* orthorhombic CrUO4 (Pbcn, #60), calculated at 600 K: r2SCAN+U lattice contribution to the thermal conductivity along a within one grain of size 100 nm 4.6 W/m·K, b-axis lattice thermal conductivity of a single 100 nm grain 2.5 W/m·K, phonon thermal conductivity in the c direction inside one 100 nm grain 4.2 W/m·K
* K2Cu(SeO3)2 (C2/m): r2SCAN+U net magnetization 0.0 Bohr magnetons per atom
* monoclinic HgCd5O6 (C2/m, #12), neutral O-site vacancy, Wyckoff position 8j (0.25, 0.33, 0.75), O-rich limit: r²SCAN formation energy without structural relaxation 2.49 eV
* orthorhombic MgZnPI (Pmm2, #25): MACE-MPA-0 (machine-learned potential) formation energy per atom -0.6 eV per atom
* simmonsite (Na2LiAlF6), (0 1 0) face, outermost layer F, subsurface F, from the bulk band edges: HSE06 conduction band minimum below the vacuum level 1.0 eV
* tetragonal Pt2AgIn (P4/mmm, #123): r²SCAN lightness (L*) 80, CIELAB a* 1, CIELAB b* 4, CIE 1976 a,b chroma 4
* CaAuIn2 (Cmcm): r²SCAN bulk modulus 64 GPa
* a-Hf0.61Nb0.39O2.195: r2SCAN+rVV10 (remark: a learned potential made the glass) cv (harmonic, 100 K) 0.137 J g⁻¹ K⁻¹, cv (harmonic, 150 K) 0.206 J g⁻¹ K⁻¹, cv (harmonic, 200 K) 0.259 J g⁻¹ K⁻¹, cv (harmonic, 250 K) 0.300 J g⁻¹ K⁻¹, cv (harmonic, 300 K) 0.330 J g⁻¹ K⁻¹, cv (harmonic, 400 K) 0.369 J g⁻¹ K⁻¹
* rhombohedral AgAuSn (R-3m, #166): PET-MAD-S 1.6 (machine-learned potential) lowest q = 0 optical phonon frequency ν_opt (minus sign if imaginary) 28.74 1/cm
* Cu2HgSiSeS2Te (Cm): GGA-PBEsol lowest q = 0 optical phonon frequency ν_opt (minus sign if imaginary) 26.08 1/cm
* C (Fd-3m), Au on C's site: r2SCAN with HSE06 band edges structural relaxation energy after a defect of charge +1 captures an electron 0.19 eV, average phonon energy for electron capture in charge state +1 77 meV, full width at half maximum of the emission band at room temperature for electron capture at charge +1 0.30 eV
* tetragonal TaNbIn (I4mm, #107): r²SCAN volume-normalised absorption cross-section of a small spherical particle in water over 400–700 nm 11 μm²/μm³, volume-normalised absorption cross-section of a small spherical particle in water over 700–1350 nm 5.1 μm²/μm³
* trigonal GaAlSeS (P3m1, #156): evGW0@r2SCAN calculated direct band gap 3.263 eV
* trigonal Mo2SeS3 (P3m1, #156), neutral S-site vacancy: HSE06+D3 change in net magnetic moment per vacancy 0.00 μ_B
* trigonal Bi2Se (P-3m1, #164): r2SCAN+rVV10 shear elastic modulus 19 GPa, modulus of elasticity 50 GPa
* orthorhombic Pb3SnTe4 (Pmn2_1, #31), (0 1 0) face, outermost layer 2 Te, subsurface 2 Pb: r2SCAN+rVV10 calculated surface band gap 0.85 eV
* orthorhombic Mg2Fe3Ge4 (Fmmm, #69): r²SCAN average Bader volume per Mg atom 6.3 Å^3, average Bader volume per Fe atom 15.0 Å^3, average Bader volume per Ge atom 21.0 Å^3
* Bi3TiO7 (C2221): r²SCAN average Bader volume per Bi atom 17.0 Å^3, average Bader volume per Ti atom 7.2 Å^3, average Bader volume per O atom 13.7 Å^3
* Sr2IrGa7 (P-4m2): r²SCAN real part of the dielectric function at 633 nm 0.32, imaginary part of the dielectric function at 633 nm 31
* Ga2Se2S (Cc): r²SCAN bulk modulus 34 GPa
* monoclinic PrTaO4 (P2_1/c, #14): HSE06 (remark: 4f levels left out) calculated direct band gap 5.30 eV, calculated band gap with SOC 5.12 eV, calculated direct band gap with SOC 5.21 eV
* cubic Mg2PdIn (F-43m, #216), (1 1 1) face: r²SCAN surface formation energy 0.8 J/m2
* hexagonal CdSe(0001)A with a Bi2Te2Se(0001) overlayer: r2SCAN+rVV10 W_sep 0.177 J/m2, shortest interfacial contact distance 2.75 Å, interfacial dipole shift -0.0368 eV
* CsMnF4 (P4/n): r2SCAN + spin-orbit coupling magnetocrystalline anisotropy constant -0.67 MJ/m³, E_MAE -0.42 meV per magnetic atom, magnetization due to electron spin 0.46 T